C7H6ClN5 (P21/c) by r2SCAN+rVV10 -> hole mass (at 5° from [101]) 7.7 m_e, hole mass (along b) 10 m_e
hexagonal ordered ZrI$_{1.5}$Cl$_{1.5}$ (P$\bar{6}$2m) by r2SCAN+rVV10 -> hole mass (in the ab plane) 33 m_e, hole mass (along c) 0.10 m_e
orthorhombic Cr2 O9 P2 Zn1 (Pnma) by r2SCAN+U -> hole mass (along b) 3.0 m_e
monoclinic As4 Mn1 S7 (C2/m) by r2SCAN+rVV10 -> hole mass (along b) 1.4 m_e, hole mass (at 14° from [10−1]) 1.5 m_e, hole mass (at 11° from [101]) 1.9 m_e
MgFeAlO4 (P4122) by r2SCAN+U -> hole mass (in the ab plane) 11 m_e, hole mass (along c) 3.0 m_e
triclinic NaClO$_2$·3H$_2$O (P$\bar{1}$) by r2SCAN+rVV10 -> hole mass (at 15° from the normal to the ac plane) 4.3 m_e, hole mass (at 15° from [10−1]) 8.1 m_e, hole mass (at 22° from a) 32 m_e
Sc4N2S3 (C2/m) by r2SCAN -> hole mass (at 9° from the normal to the ab plane) 0.32 m_e, hole mass (along b) 1.2 m_e, hole mass (at 9° from a) 4.4 m_e
triclinic C7H13EuN2O12 (P-1) by r2SCAN+rVV10 -> hole mass (at 2° from a) 22 m_e
Ca3CePu2N6 (C2/m) by r2SCAN -> hole mass (at 19° from [101]) 0.68 m_e, hole mass (along b) 1.7 m_e, hole mass (at 23° from [10−1]) 6.1 m_e
monoclinic C$_{14}$H$_{10}$Cu$_2$N$_6$O (Pc) by r2SCAN+rVV10 -> hole mass (along b) 5.1 m_e
orthorhombic Ba1 P4 Te2 (Pnma) by r2SCAN+rVV10 -> hole mass (along c) 0.46 m_e, hole mass (along a) 0.55 m_e, hole mass (along b) 4.3 m_e
tetragonal Al1 Na1 Se4 Zn2 (I$\bar{4}$2m) by r2SCAN+rVV10 -> hole mass (in the ab plane) 1.1 m_e, hole mass (along c) 0.74 m_e
trigonal I6 Ir1 V1 (P$\bar{3}$1m) by r2SCAN+U+rVV10 -> hole mass (in the ab plane) 2.9 m_e, hole mass (along c) 5.3 m_e
C9H9CuNO2S (P-1) by r2SCAN+rVV10 -> hole mass (at 20° from [11−1]) 9.8 m_e, hole mass (at 21° from [1−10]) 30 m_e
monoclinic Ag1 Cr1 Hf1 S4 (P2) by r2SCAN -> hole mass (at 12° from [10−1]) 0.54 m_e, hole mass (at 15° from [101]) 0.61 m_e, hole mass (along b) 4.4 m_e
Ba2Eu2ZnPtO8 (Pnma) by r2SCAN -> hole mass (along b) 4.9 m_e, hole mass (along a) 14 m_e, hole mass (along c) 50 m_e